{"formula": "RuBa3O6", "sg": "P21/c", "xc": "r2SCAN", "remark": "the magnetic order is undecided", "net moment [μB/formula unit]": 2.0}
{"formula": "Pa2CoO6", "sg": "P-3m1", "xc": "r²SCAN+U", "total magnetic moment [μB/formula unit]": 0.00}
{"formula": "Heusler InCu2Sc", "sg": "Fm-3m", "xc": "r2SCAN", "total spin moment [μB/formula unit]": 0.00}
{"formula": "Heusler MnNi2Ge", "sg": "Fm-3m", "xc": "PBEsol", "magnetic moment per formula unit [μB]": 3.92}